Calculations on a neutral Se monovacancy (site 5 of 6) in ZrSn4S4Se6 [P3m1] (supercell size: 45 atoms) with r2SCAN+D3(BJ) yield a mean outward relaxation of the nearest neighbours around the defect of 0.364 Å and a maximum host-atom displacement Δr_max of 0.384 Å.